r²SCAN+U, an upper bound run on orthorhombic perovskite NaMnF3 finished: stabilisation energy of the polar phase relative to the non-polar reference = 0.0 meV/atom, polarisation switching energy barrier Eb = 0.0 meV/atom